{"formula": "Ba8 O24 Ti7 Zr1", "sg": "I4mm", "xc": "r²SCANh", "unit cell volume [Å³]": 1047, "number of atoms in the cell": 80}
{"formula": "copper sulfate", "sg": "Pban", "xc": "r²SCAN+U+rVV10", "unit cell volume [Å³]": 137.3, "number of atoms in the cell": 12}
{"formula": "Na2SiAs2", "sg": "Ibam", "xc": "DFT-PBE", "unit cell volume (Z = 4) [Å³]": 492.8}
{"formula": "Li2 Mo2 O11 Se2", "sg": "Pmn2_1", "xc": "DFT-PBEsol", "unit cell volume [Å³]": 2662, "number of atoms in the cell": 204, "volume per atom [Å³]": 13.05}
{"formula": "Ti4Cu3Hg", "sg": "I4/mmm", "xc": "DFT-PBEsol", "unit cell volume (16 atoms) [Å³]": 235.9, "volume per atom [Å³]": 14.74}
{"formula": "Cl6 Rb3 Ti1", "sg": "R-3", "xc": "DFT-PBEsol", "unit cell volume (hexagonal axes, Z = 3) [Å³]": 933.6}
{"formula": "GaAlSe3", "sg": "R-3", "xc": "DFT-r2SCAN", "unit cell volume (hexagonal axes, 30 atoms) [Å³]": 631.5, "volume per atom [Å³]": 21.05}
{"formula": "La4Rh2I", "sg": "R-3m", "xc": "r²SCAN+rVV10", "unit cell volume (hexagonal axes) [Å³]": 676.2, "number of atoms in the cell": 21}
{"formula": "Ca3 Ge3 Sn2", "sg": "Cmcm", "xc": "r²SCAN+rVV10", "unit cell volume [Å³]": 811.2, "number of atoms in the cell": 32}
{"formula": "Mo3 O12 W1", "sg": "P1", "xc": "DFT-HSE06", "unit cell volume (16 atoms) [Å³]": 220.0}
{"formula": "nickel metaphosphate", "sg": "C2/c", "xc": "DFT-r2SCAN", "unit cell volume (36 atoms) [Å³]": 397.1}
{"formula": "Mo1 Se2 Sn1 Te2", "sg": "P-6m2", "xc": "PBE+D3(BJ)", "unit cell volume [Å³]": 143.2, "number of formula units Z": 1, "volume per atom [Å³]": 23.86}
{"formula": "Se1 Te1 Zn2", "sg": "I-42d", "xc": "r²SCAN+rVV10", "unit cell volume [Å³]": 402.2, "number of formula units Z": 4}
{"formula": "Co2 Ni1 Pd1", "sg": "P3m1", "xc": "PET-OMat-S (machine-learned potential)", "unit cell volume (Z = 1) [Å³]": 48.50}
{"formula": "Cu1 Hg1 P1 S2 Si1", "sg": "C222_1", "xc": "DFT-HSE06", "unit cell volume [Å³]": 484.6, "number of formula units Z": 4}
{"formula": "KNaSi4O9", "sg": "R3", "xc": "DFT-r2SCAN", "unit cell volume (hexagonal axes) [Å³]": 2052, "number of atoms in the cell": 135}
{"formula": "Ge1 Pd2 Si1", "sg": "Pmc2_1", "xc": "PET-MAD-S 1.6 (machine-learned potential)", "unit cell volume (8 atoms) [Å³]": 124.0}
{"formula": "MgTe", "sg": "Cmc21", "xc": "DFT-HSE06", "unit cell volume (8 atoms) [Å³]": 270.2}
{"formula": "spinel iron chromite", "xc": "PET-OMATPES (a learned potential that was trained on r²SCAN), at its own relaxed structure and not DFT's", "unit cell volume [Å³]": 588.6, "number of formula units Z": 8}
{"formula": "Cd1 Ge3 Mg2 O6", "sg": "Cm", "xc": "DFT-r2SCAN", "unit cell volume [Å³]": 342.1, "number of atoms in the cell": 24, "volume per atom [Å³]": 14.25}
{"formula": "Ga4Te3S", "sg": "R3m", "xc": "optB86b-vdW", "unit cell volume (hexagonal axes) [Å³]": 1368, "number of formula units Z": 6, "volume per atom [Å³]": 28.51}
{"formula": "zinc-blende aluminum arsenide", "sg": "F-43m", "xc": "GFN1-xTB (tight binding)", "unit cell volume (Z = 4) [Å³]": 173.7}
{"formula": "Co1 F8 Na6", "sg": "Fm-3m", "xc": "DFT-HSE06", "unit cell volume [Å³]": 793.8, "number of formula units Z": 4}
{"formula": "K2 Se4 Zn1 Zr1", "sg": "F-43m", "xc": "DFT (LDA)", "unit cell volume (32 atoms) [Å³]": 1337}
{"formula": "LaHgMo2O8", "sg": "P-1", "xc": "DFT-r2SCAN", "unit cell volume [Å³]": 442.8, "number of formula units Z": 2}
{"formula": "AgMg2AlS4", "sg": "Pmn21", "xc": "r²SCAN+rVV10", "unit cell volume [Å³]": 349.0, "number of formula units Z": 2, "volume per atom [Å³]": 21.81}
{"formula": "Ca2 Cu2 Zn1", "sg": "Immm", "xc": "DFT-PBEsol", "unit cell volume (10 atoms) [Å³]": 200.5, "volume per atom [Å³]": 20.05}
{"formula": "Au1 Bi1 In5", "sg": "I4mm", "xc": "DFT-r2SCAN", "unit cell volume (14 atoms) [Å³]": 381.4}
{"formula": "H6 K2 Mg1 Zn1", "sg": "Fm-3m", "xc": "PET-MAD-S 1.6 (machine-learned potential)", "unit cell volume (40 atoms) [Å³]": 476.3, "volume per atom [Å³]": 11.91}
{"formula": "Er1 Rb1 Se3 Zn1", "sg": "Cmcm", "xc": "DFT-r2SCAN", "unit cell volume [Å³]": 681.4, "number of formula units Z": 4}
{"formula": "Li1 P1 S1", "sg": "P2_1/m", "xc": "rVV10", "unit cell volume [Å³]": 114.3, "number of formula units Z": 2}
{"formula": "C2 Nb1 Ta1", "sg": "P4/mmm", "xc": "DFT-PBE", "unit cell volume [Å³]": 44.85, "number of formula units Z": 1, "volume per atom [Å³]": 11.21}